First-principles data

* Mg2Hg6S5Se3 (P3m1, No. 156): r²SCAN cell volume V 424.3 Å³, number of formula units Z 1
* CaMnO3 (R-3): r2SCAN+U cell volume V (hexagonal axes) 345.9 Å³, number of formula units Z 6
* W2AlGaS8 (Cm): r2SCAN+SOC cell volume V 459.9 Å³, number of formula units Z 2, volume per atom 19.16 Å³
* Ca2AuIn (P4/mmm, No. 123): r²SCAN cell volume V (4 atoms) 103.7 Å³
* CdPd (Pm-3m, No. 221): GGA-PBEsol cell volume V 33.17 Å³, number of atoms in the cell 2, volume per atom 16.59 Å³
* Ba15Cu8MnO24 (P1, No. 1): r2SCAN+U cell volume V 811.2 Å³, number of atoms in the cell 48, volume per atom 16.90 Å³
* LiAg3Cl4 (C2/m): GGA-PBE cell volume V 337.2 Å³, number of formula units Z 2
* ZnGa2 (P4/mmm, No. 123): GGA-PBE cell volume V 54.88 Å³, number of atoms in the cell 3
* SrCaAuZn (Amm2, No. 38): r2SCAN+SOC cell volume V 222.7 Å³, number of atoms in the cell 8
* Ta4FeSi (P4/mcc): r²SCAN cell volume V (Z = 2) 191.8 Å³
* Co8LiZn3Ge4 (I4/mmm, No. 139): r²SCAN cell volume V (32 atoms) 364.5 Å³, volume per atom 11.39 Å³
* nickel titanium (TiNi) (Cmcm, No. 63): SevenNet-0 (machine-learned potential) cell volume V 219.4 Å³, number of atoms in the cell 16